Computed values

We ran r2SCAN+rVV10 with HSE06 band edges on a F substitutional on O in O1-NiO2 (P-3m1) (remark: further charges may be stable) and found that its unpaired electron number in the q = +1 state is 0.00 and its unpaired electron number in the q = 0 state is 1.
When Nb on Zr's site in Sr6ZrO8 (Fm-3m) is calculated with r2SCAN with HSE06 band edges (remark: further charges may be stable), the unpaired electron number in the q = +1 state is 0.00, the unpaired electron number in the q = 0 state is 1 and the unpaired electron number in the q = -1 state is 2.
We ran r2SCAN with HSE06 band edges on a Be substitutional on B in Na3BP2 (P21/c) (remark: further charges may be stable) and found that its unpaired electron number in the q = 0 state is 1 and its unpaired electron number in the q = -1 state is 0.00.
We ran r2SCAN with HSE06 band edges on F on O's site in Ca6SnO8 (Fm-3m) (site 24e at 0.22 0 0) and found that its unpaired electron number in the q = +1 state is 0.00, its unpaired electron number in the q = 0 state is 1 and its unpaired electron number in the q = -1 state is 0.00.